formula; space group; functional; remark; hole effective mass (harmonic mean over directions) [mₑ]
caesium hexachlorogermanate; Fm-3m, cubic; LDA; doubtful; 1.809